Calculated properties

Compound & Symmetry & Functional & Result \\
\hline
inverse spinel Ga2CoO4 & Imma & r2SCAN+U & Co phonon band center 235 cm-1; Ga phonon band center 239 cm-1; O phonon band center 472 cm-1 \\
BaSiP2 & C2/c & r2SCAN+rVV10 & Ba phonon band center 79 cm-1; Si phonon band center 344 cm-1; P phonon band center 263 cm-1 \\
rhombohedral Ru4BiY3O14 & R-3m & DFT-r2SCAN & average phonon wavenumber 342 cm-1; first-moment Debye temperature 656 K; largest phonon band gap 0 cm-1; vibrational energy at 0 K 63.6 meV/atom; isochoric specific heat capacity (298 K) 0.388 J/g·K \\
tetragonal Ca2YW2O12As & I4_1/a & DFT-r2SCAN & Ca phonon band center 206 cm-1; Y phonon band center 191 cm-1; W phonon band center 195 cm-1; As phonon band center 327 cm-1; O phonon band center 471 cm-1 \\
orthorhombic TaCuS3 & Pnma & DFT-r2SCAN & Cu phonon band center 153 cm-1; Ta phonon band center 129 cm-1; S phonon band center 280 cm-1 \\
SrTaO3 & Pnma & DFT-r2SCAN & Sr phonon band center 106 cm-1; Ta phonon band center 185 cm-1; O phonon band center 414 cm-1 \\
clinocervantite (SbO2) & - & DFT-r2SCAN & Sb phonon band center 198 cm-1; O phonon band center 448 cm-1 \\
cubic RhMnTiGe & F-43m & DFT-r2SCAN & Ti phonon band center 258 cm-1; Mn phonon band center 237 cm-1; Rh phonon band center 183 cm-1; Ge phonon band center 192 cm-1 \\
hexagonal Sn2Hf & P6_222 & DFT-r2SCAN & Hf phonon band center 105 cm-1; Sn phonon band center 121 cm-1 \\
monoclinic KOH·4H2O & P2_1/c & r2SCAN+rVV10 & K phonon band center 118 cm-1; O phonon band center 350 cm-1; H phonon band center 1684 cm-1 \\
calcite-type AlBO3 & R-3c & DFT-r2SCAN & Al phonon band center 406 cm-1; B phonon band center 921 cm-1; O phonon band center 584 cm-1 \\
hexagonal Cu4Zr3Si2 & P-62m & DFT-r2SCAN & Zr phonon band center 169 cm-1; Cu phonon band center 165 cm-1; Si phonon band center 322 cm-1 \\
1T-ZrSe2 & - & r2SCAN+rVV10 & Zr phonon band center 149 cm-1; Se phonon band center 148 cm-1 \\
orthorhombic Ta2Ba2O7 & Cmcm & DFT-r2SCAN & Ba phonon band center 112 cm-1; Ta phonon band center 176 cm-1; O phonon band center 419 cm-1 \\
trigonal Bi2SrBa2 & P-3m1 & r2SCAN+rVV10 & Ba phonon band center 78 cm-1; Sr phonon band center 77 cm-1; Bi phonon band center 65 cm-1 \\
MgZr2N & R-3m & DFT-r2SCAN & Mg phonon band center 199 cm-1; Zr phonon band center 175 cm-1; N phonon band center 451 cm-1 \\
C4H14MnN8O6 & P-1 & r2SCAN+rVV10 & Mn phonon band center 177 cm-1; C phonon band center 906 cm-1; O phonon band center 391 cm-1; N phonon band center 706 cm-1; H phonon band center 1675 cm-1 \\
rhombohedral AuCs3Te2 & R-3c & r2SCAN+rVV10 & Cs phonon band center 50 cm-1; Au phonon band center 67 cm-1; Te phonon band center 85 cm-1 \\
monoclinic PdNdKO3 & C2/m & DFT-r2SCAN & K phonon band center 137 cm-1; Nd phonon band center 136 cm-1; Pd phonon band center 193 cm-1; O phonon band center 380 cm-1 \\
monoclinic CsSbS2 & P2_1/c & r2SCAN+rVV10 & Cs phonon band center 55 cm-1; Sb phonon band center 113 cm-1; S phonon band center 194 cm-1 \\
Zr2O(AsO4)2 & Cmce & DFT-r2SCAN & Zr phonon band center 230 cm-1; As phonon band center 347 cm-1; O phonon band center 451 cm-1 \\
monoclinic BiGdSr2O6 & P2_1/c & DFT-r2SCAN & Sr phonon band center 129 cm-1; Gd phonon band center 144 cm-1; Bi phonon band center 165 cm-1; O phonon band center 362 cm-1 \\
CrVO4-type VFeO4 & - & r2SCAN+U & Fe phonon band center 226 cm-1; V phonon band center 414 cm-1; O phonon band center 442 cm-1 \\
trigonal IrCaTeO6 & P-31c & DFT-r2SCAN & Ca phonon band center 202 cm-1; Ir phonon band center 197 cm-1; Te phonon band center 242 cm-1; O phonon band center 462 cm-1 \\
C4H8MnN2O6 & C2/c & r2SCAN+U+rVV10 & N phonon band center 650 cm-1; H phonon band center 1676 cm-1; Mn phonon band center 189 cm-1; C phonon band center 904 cm-1; O phonon band center 463 cm-1 \\
tetragonal RhInMgO4 & P4_122 & DFT-r2SCAN & Mg phonon band center 336 cm-1; In phonon band center 168 cm-1; Rh phonon band center 258 cm-1; O phonon band center 470 cm-1 \\
CaV2O6 & C2/m & DFT-r2SCAN & Ca phonon band center 206 cm-1; V phonon band center 366 cm-1; O phonon band center 442 cm-1 \\
Cs6CaS4 & P63mc & r2SCAN+rVV10 & Cs phonon band center 56 cm-1; Ca phonon band center 195 cm-1; S phonon band center 157 cm-1 \\
Y2Co3Al9 & Cmcm & DFT-r2SCAN & Y phonon band center 163 cm-1; Co phonon band center 202 cm-1; Al phonon band center 283 cm-1 \\
rhombohedral Pd3S2 & R32 & DFT-r2SCAN & Pd phonon band center 132 cm-1; S phonon band center 245 cm-1 \\
monoclinic Mo3Bi2O12 & P2_1/c & DFT-r2SCAN & Bi phonon band center 96 cm-1; Mo phonon band center 278 cm-1; O phonon band center 428 cm-1 \\